Simulation summary

Q: What does DFT (r2SCAN) give for La6MnGe2S14 [P3]?
A: The EFG V_zz (Mn) is 0.046 ×10²¹ V/m², the η of the EFG at Mn is 0.01, the Mn quadrupolar coupling constant C_Q (absolute value) is 0.364 MHz and the max. NQR freq. (Mn) is 0.109 MHz.

Task: estimate the r2SCAN+rVV10 result for NaNbOCl4 [C2].
Answer: EFG V_zz (Na) 0.50 ×10²¹ V/m², η of the EFG at Na 0.45, Na quadrupolar coupling constant C_Q (absolute value) 1.25 MHz, max. NQR freq. (Na) 0.648 MHz, EFG V_zz (Nb) -15.7 ×10²¹ V/m² and η of the EFG at Nb 0.28

Task: estimate the GW (G0W0 from r2SCAN) result for InAl4Sb5 [Imm2].
Answer: calculated bandgap 1.83 eV

Q: What does hybrid DFT (HSE06) give for the S(C)–Mg(C) center in diamond (carbon) (remark: shallow levels aren't counted)?
A: The highest thermodynamically stable charge state is 2 e and the lowest stable charge state is -2 e.

Q: What does r2SCAN+rVV10 with HSE06 band edges give for a V(Mg) center in MgZnSn2As4 [I-4] (in the growth that favours it most) (remark: further charges may be stable)?
A: The defect formation energy ΔH_D,q (q = +1, E_F = E_V) is 1.61 eV, the defect formation energy ΔH_D,q (q = 0, E_F = E_V) is 2.02 eV and the defect formation energy ΔH_D,q (q = -2, E_F = E_V) is 2.76 eV.

Q: What does r2SCAN+rVV10 with HSE06 band edges give for P41212 Ti5Si4(001) on I4/mmm Ca4As2O(001) (remark: this method failed a lab check: a barrier's change between two metals on one substrate)?
A: The n-type SBH is 0.643 eV and the p-type SBH is 1.22 eV.

Task: estimate the DFT (r2SCAN) result for LiInF4 [Pbcn].
Answer: shear modulus G 37.3 GPa, Young's modulus of elasticity 95.7 GPa, Poisson ratio (ν) 0.28, theoretical density 4.75 g/cm3, bulk modulus 72.5 GPa and universal anisotropic index 0.59

Task: estimate the DFT (r2SCAN) result for potassium hexafluoroplumbate (K2PbF6) [P-3m1].
Answer: conduction-band effective mass 0.99 m₀

Task: estimate the DFT (r2SCAN) result for Y2MoO3(SeO3)3 [P-1].
Answer: elastic modulus c24 -0.1 GPa, elastic modulus c25 7.6 GPa, elastic modulus c26 -7.8 GPa, elastic modulus c34 -0.9 GPa, elastic modulus c35 -2.5 GPa and elastic modulus c36 -3.7 GPa

Task: estimate the HSE06+SOC result for hole-type charge carriers in Ba2CuScO4 [P4/mmm].
Answer: S (600 K, doping 1e+18 cm⁻³) 808 uV/K, S (600 K, doping 1e+19 cm⁻³) 610 uV/K, S (600 K, doping 1e+20 cm⁻³) 415 uV/K and S (600 K, doping 1e+21 cm⁻³) 234 uV/K

Task: estimate the DFT (r2SCAN) result for the 237Np Mössbauer spectrum of Li3CuNp2S6 [C2/m].
Answer: Np IS vs. NpAl2 -2 mm/s

Q: What does r2SCAN+rVV10 give for Sr6Ge2NS [P21/c]?
A: The occupation n_4s per Ge atom is 1.7, the mean energy of the filled germanium 4s states measured from the Fermi level is -6.99 eV, the occupation n_4p per Ge atom is 4.1, the mean energy of the filled germanium 4p states measured from the Fermi level is -0.58 eV, the occupation n_2p per N atom is 4.9 and the mean energy of the filled nitrogen 2p states measured from the Fermi level is -1.23 eV.

Q: What does r2SCAN+rVV10 give for Cs2HgSn3Br8 [R3m]?
A: The calculated bandgap is 2.52 eV.

Task: estimate the r2SCAN+U+rVV10 shifted to the HSE06 gap result for Cs3VBr6 [R-3c].
Answer: static refractive index n(0) 1.72, high-frequency relative permittivity 2.97, n(589 nm) 1.77, static electronic birefringence 0.010, 589 nm birefringence 0.011 and V-number 21

Q: What does hybrid DFT (HSE06) give for a W(Sb) center in ScTiSbO6 [P-31c]?
A: The (+1/0) donor level above the valence band is 3.47 eV, the donor ionization energy (+1/0) is 0.96 eV, the acceptor ionization energy (0/−1) is 3.69 eV and the (0/−1) acceptor level below the conduction band is 0.74 eV.

Q: What does DFT (r2SCAN) give for Co13Ni16 [I-43m]?
A: The bulk modulus B_0 is 214 GPa.

Q: What does r2SCAN+U give for Ni5O8 [R-3m]?
A: The vibrational Helmholtz free energy at 50 K is 81 meV/atom, the vibrational Helmholtz free energy at 100 K is 80 meV/atom, the vibrational Helmholtz free energy at 200 K is 75 meV/atom, the vibrational Helmholtz free energy at 298 K is 64 meV/atom, the vibrational Helmholtz free energy at 600 K is -3 meV/atom and the vibrational Helmholtz free energy at 1000 K is -145 meV/atom.

Q: What does r2SCAN+rVV10 give for amorphous In11Sn7Se82 (remark: a learned potential made the glass)?
A: The mass per unit volume is 4.80 g/cm3.

Task: estimate the r2SCAN+rVV10 shifted to the HSE06 gap result for C12H15BN2 [P21/m].
Answer: static refractive index n(0) 1.76, high-frequency relative permittivity 3.09, n(589 nm) 1.80, static electronic birefringence 0.319, 589 nm birefringence 0.358 and V-number 24

Task: estimate the r2SCAN+SOC result for AgBi2Se3Cl [P21/m] (remark: The undoped crystal's own electrons and holes change the coefficient by 10 μV/K or more up to 10¹⁸ per cm³ at 600 K and up to 10¹⁹ at 900 K, and the second set's often at heavier doping and lower temperature too. Those values hang on the gap, and on giving electrons and holes the same relaxation time. r2SCAN usually makes a gap too narrow. HSE06 gives these bands a gap of 0.81 eV).
Answer: undoped Seebeck coefficient along the third-best conducting direction at 300 K 256 uV/K, undoped Seebeck coefficient along the third-best conducting direction at 600 K 202 uV/K and undoped Seebeck coefficient along the third-best conducting direction at 900 K 206 uV/K

Q: What does r2SCAN+D4 give for AuGeTe [Pmn21]?
A: The exfoliation energy is 19.3 meV Å⁻² and the exfoliation energy excluding the vdW contribution is 6.6 meV Å⁻².

Task: estimate the PET-OMAD-S (machine-learned potential) result for α-germanium telluride.
Answer: lowest zone-center optical phonon frequency (negative if imaginary) 74.34 cm^-1

Task: estimate the DFT (r2SCAN) result for Ba13Mg2 [P-1] (remark: metallic, and in good metals electrons carry most of the heat).
Answer: ratio of bulk modulus to shear modulus 1.56, compressional wave velocity 2.21 km s⁻¹, shear wave velocity 1.30 km s⁻¹, mean sound velocity v_m 1.44 km s⁻¹, Debye temperature T_D 109 K and κ_ph,min 0.17 W/(m·K)

Q: What does DFT (r2SCAN) give for HfV4W [F-43m]?
A: The N(E_F) is 1.70 per eV per atom.